Computed values

| Crystal | Space group | Theory | Remark | Net moment [μB/formula unit] |
|---|---|---|---|---|
| orthorhombic TiTaO₄ | Cmmm, no. 65 | DFT (PBEsol) | - | 0.75 |
| Li2ZnSnS4 | Pc | r2SCAN meta-GGA | - | 0.00 |
| Rb2PuCl6 | P-3m1 | HSE06 hybrid DFT | another spin order may be lower | 4.00 |
| ScTi5N3 | Pmn21 | r2SCAN meta-GGA | - | 0.00 |
| Ti5N4 | P-3m1 | r2SCAN meta-GGA | - | 0.00 |
| rhombohedral CoTcSb₂O₆ | R3, no. 146 | r2SCAN meta-GGA | - | 0.00 |
| triclinic KBa₂NbS₄F₂ | P-1, no. 2 | r²SCAN+rVV10 | - | 0.00 |
| orthorhombic Rh₂SbTe₆ | Pnnm, no. 58 | r²SCAN+rVV10 | - | 0.00 |
| monoclinic LiCuPt₂O₆ | Cm, no. 8 | r2SCAN meta-GGA | - | 0.00 |
| tetragonal CoNiCu₂ | P4mm, no. 99 | RPBE | another spin order may be lower | 2.07 |
| tetragonal BaZnSb₂ | I4/mmm, no. 139 | r²SCAN+rVV10 | - | 0.00 |
| monoclinic K₂FeGe₃Se₈ | P2₁, no. 4 | rev-vdW-DF2 | in its own antiferromagnetic order | 0.00 |
| tetragonal Cr₂TiNb₁₀VO₈ | P4/mmm, no. 123 | r2SCAN meta-GGA | - | 4.63 |
| orthorhombic Ca₂MnTiO₅ | Ima2, no. 46 | r²SCAN+U | - | 0.00 |
| NiTi3S6 | P-31c | r2SCAN meta-GGA | - | 0.32 |
| orthorhombic RuSn | Cmmm, no. 65 | HSE06 hybrid DFT | another spin order may be lower | 0.74 |
| rhombohedral MgMnC₂O₆ | R-3, no. 148 | DFT-LDA | other calculations of this phase find no net moment | 5.0 |
| orthorhombic SrLa₂CoO₆ | Cmc2₁, no. 36 | r²SCAN+U | - | 0.00 |
| chalcopyrite MgGeAs₂ | - | HSE06+D3 | - | 0.00 |
| cubic ZrTa₂₄W₇ | Fm-3m, no. 225 | r2SCAN meta-GGA | - | 0.00 |
| TaVN2 | P-6 | DFT (PBEsol) | - | 0.00 |
| orthorhombic Zn₂AlO₂N | Cmc2₁, no. 36 | HSE06 hybrid DFT | - | 0.00 |
| tetragonal K₂NiCl₂F₂ | I4/mmm, no. 139 | r2SCAN meta-GGA | - | 0.00 |
| fluorite-type CoSi₂ | - | r2SCAN meta-GGA | - | 0.00 |